{"compound": "Ca2Co3Ge2", "space_group": "#51", "method": "PBE", "total magnetic moment per atom [μB/atom]": 0.5}
{"compound": "C2H8ONI", "space_group": "#2", "method": "r²SCAN+rVV10", "minimum H–O interatomic distance [Å]": 0.98, "minimum H–N interatomic distance [Å]": 1.03, "minimum C–H interatomic distance [Å]": 1.09, "minimum H–I interatomic distance [Å]": 2.55}